Simulation summary

With MACE-MPA-0 (machine-learned potential), we obtain for Co2HfGa intermetallic (P4/mmm) ((001) biaxial strain, ε = -3%) (remark: without LO-TO splitting) a highest optical phonon frequency at Γ of 196 1/cm. Calculations on Y2CS (R-3m) with DFT-r2SCAN yield an elastic tensor component C11 of 219 GPa, an elastic tensor component C12 of 58.2 GPa, an elastic tensor component C13 of 56.6 GPa, an elastic tensor component C33 of 210 GPa, an elastic tensor component C44 of 83.5 GPa and an elastic tensor component C14 of 12.7 GPa. Calculations on K2CaSi4O10 (P-1) with r²SCAN with spin–orbit coupling yield a valence-band spin splitting of 0.00 meV, a spin-splitting coefficient αVB of 0.00 eV Å, a conduction-electron spin splitting of 0.00 meV and a SOC-induced spin-splitting parameter α (conduction band) of 0.00 eV Å. With DFT-r2SCAN, we obtain for TaNbGaC (tantalum niobium gallium carbide) (P63mc) an imaginary part of the interband dielectric function at 3 eV of 18 and an imaginary part of the interband dielectric function at 5 eV of 10. Calculations on the (001) face of Ag2Ga2Te3Se (C2) (top layer Te, then Ga, from the bulk band edges) with r²SCAN+rVV10 yield an E_vac − E_CBM of 4.5 eV. Calculations on CuClI (P-1) with r²SCAN+D4+SOC (remark: doubtful: it includes the strain energy of another functional's geometry) yield a formation enthalpy of -0.5 eV per atom. With DFT-r2SCAN, we obtain for Ba2Y(CO3)2F3 (Pbcn) (calculated at 600 K) a heat-carrier mean free path (median) of 8.8 nm, a median phonon group velocity (heat-carrying modes) of 2.4 km s⁻¹ and a median τph (heat carriers) of 3.4 ps. Calculations on Ba3GeS4O (R3m) with r²SCAN+D3(BJ) (remark: doubtful: it includes the strain energy of another functional's geometry) yield a formation energy referenced to the P-43m phases of Ba3GeO5 and Ba3GeS5 of -15.05 meV per atom. Calculations on Mo2S2TeSe (Imm2) with PET-MAD-S 1.6 (machine-learned potential) yield a formation enthalpy of -0.7 eV per atom. With r²SCAN with spin–orbit coupling, we obtain for holes in bulk Janus 3R-MoSeS (remark: The undoped crystal's own electrons and holes change the coefficient by 10 μV/K or more up to 10¹⁸ per cm³ at 900 K, and the second set's often at heavier doping and lower temperature too. Those values hang on the gap, and on giving electrons and holes the same relaxation time. r2SCAN usually makes a gap too narrow. HSE06 gives these bands a gap of 1.34 eV) a Seebeck coefficient at 300 K and a carrier concentration of 1e+18 cm⁻³ of 470 uV/K, a Seebeck coefficient at 300 K and a carrier concentration of 1e+19 cm⁻³ of 275 uV/K, a Seebeck coefficient at 300 K and a carrier concentration of 1e+20 cm⁻³ of 107 uV/K and a Seebeck coefficient at 300 K and a carrier concentration of 1e+21 cm⁻³ of 27 uV/K. Calculations on MnAsSe (Pmn21) with DFT-r2SCAN yield an elastic tensor component C11 of 87.0 GPa, an elastic tensor component C12 of 34.5 GPa, an elastic tensor component C13 of 35.6 GPa, an elastic tensor component C22 of 121 GPa, an elastic tensor component C23 of 49.4 GPa and an elastic tensor component C33 of 108 GPa. With DFT-r2SCAN, we obtain for Mg3WO6 (magnesium tungsten oxide) (R-3) an energy separation between the two highest valence bands of 0.11 eV. Calculations on Sr3TaO6 (strontium tantalum oxide) (P21/c) with DFT-r2SCAN yield an elastic tensor component C46 of -5.7 GPa. With DFT-r2SCAN, we obtain for amorphous Fe59P23W11Nb7 (remark: a learned potential made the glass) a specific mass of 8.72 g/cm3. Calculations on EuIr2B2 (europium iridium boride) (Fddd) with DFT-r2SCAN yield a d(log moment)/d(log volume) of 0.02 and a bulk modulus of 187 GPa. Calculations on α-ZnP2O6 (C2/c) with DFT-r2SCAN yield a formation enthalpy of -2.2 eV per atom. In the lab, ZnP2O6 (phase not stated) shows a formation enthalpy of -497.9 kcal/mol (single crystal, 298.15 K). Calculations on Sc5Zr5Bi6 intermetallic (Amm2) with DFT-r2SCAN yield a density of states at the Fermi energy of 0.54 per eV per atom. With DFT-r2SCAN, we obtain for Ca2Ag5Al5 intermetallic (Pmmm) an imaginary part of the interband dielectric function at 0.5 eV of 90, an imaginary part of the interband dielectric function at 0.75 eV of 44, an imaginary part of the interband dielectric function at 1 eV of 22, an imaginary part of the interband dielectric function at 1.25 eV of 14, an imaginary part of the interband dielectric function at 1.5 eV of 15 and an imaginary part of the interband dielectric function at 2 eV of 19. With DFT-r2SCAN, we obtain for Ni5Ir3 intermetallic (P4/mmm) a Bader volume averaged over Ni sites of 10.8 Å³ and a Bader volume averaged over Ir sites of 14.3 Å³. Calculations on La(Zr) in La2Zr2O7 (lanthanum zirconium oxide) (C2/m) (at the allowed chemical potentials that minimize its formation energy) with r²SCAN with HSE06 band edges yield a formation energy for EF in the middle of the band gap of 0.68 eV. With DFT-r2SCAN, we obtain for Ti4InSn intermetallic (C2/m) an elastic tensor component C46 of -0.5 GPa. With DFT-r2SCAN, we obtain for FePd6Zn5 intermetallic (C2/m) a principal component of the electric field gradient at the iron site of -2.89 ×10²¹ V/m² and a η of the EFG at Fe of 0.69. Calculations on Ni6Cu5As (nickel copper arsenide) (Immm) with DFT-r2SCAN yield a number of electrons in occupied 4p states per As atom of 3.8 and an occupied As 4p band center relative to the Fermi level of -5.72 eV. Calculations on K2WO4 (potassium tungsten oxide) (C2/m) with DFT-r2SCAN yield an energy separation between the two highest valence bands of 0.11 eV. With DFT-r2SCAN, we obtain for Sr2RhZn3Ge4 (strontium rhodium zinc germanide) (P-4m2) a number of electrons in occupied 4d states per Rh atom of 8.5, an occupied Rh 4d band center relative to the Fermi level of -2.29 eV, a number of electrons in occupied 3d states per Zn atom of 9.9, an occupied Zn 3d band center relative to the Fermi level of -7.74 eV, a number of electrons in occupied 4s states per Ge atom of 1.7 and an occupied Ge 4s band center relative to the Fermi level of -8.63 eV. With DFT-r2SCAN, we obtain for Y2TiIr3 intermetallic (P63/mmc) an elastic tensor component C11 of 303 GPa, an elastic tensor component C12 of 98.2 GPa, an elastic tensor component C13 of 117 GPa, an elastic tensor component C33 of 296 GPa and an elastic tensor component C44 of 29.4 GPa. With DFT-HSE06, we obtain for Ba2MnSi2O7Cl (P4bm) a computed band gap of 4.2 eV. Calculations on the (0001) face of TcRu intermetallic (P-6m2) with learned potential, on a structure that it relaxed and DFT didn't yield an adsorption energy of CO predicted by a machine-learned interatomic potential on its own optimized structure, with no DFT optimization of -1.55 eV. Calculations on the (10-13) face of Al5O8 (aluminum oxide) (P63mc) (top layer AlO2 (out of AlO6), then AlO3) with DFT-r2SCAN yield a work function Φ of 7.3 eV. With HISS+SOC, we obtain for Mg3AlGaSe6 (magnesium aluminum gallium selenide) (R3m) (uniaxial strain ∥ [1-100]: +1.5%) a computed Eg (direct) of 0.725 eV. With DFT-r2SCAN, we obtain for the (0001) face of SrLa2Ga6 intermetallic (P6/mmm) a surface energy σ of 1.3 J m-2. Calculations on Im-3m Li(110) on P6/mmm YGa2(10-11) with r²SCAN+rVV10 yield an ideal work of separation (W_sep) of 1.55 J m-2, a shortest nearest-neighbour distance across the interface of 2.59 Å and a contact potential difference of -0.893 eV.